DFT results

1. hexagonal Al3AuTa2 (space group P6_3/mmc), temperature: 300: Boltzmann equation in r2SCAN average relative linewidth ⟨Γ/ω⟩ at 300 K from the r2SCAN phonon Boltzmann equation 0.70 %, relative coherence contribution to the lattice thermal conductivity at 300 K (BTE, r2SCAN) 1.00 %
2. tetragonal Al2GeO5 (space group I4_1/amd): Boltzmann equation in r2SCAN average relative linewidth ⟨Γ/ω⟩ at 300 K from the r2SCAN phonon Boltzmann equation 8.60 %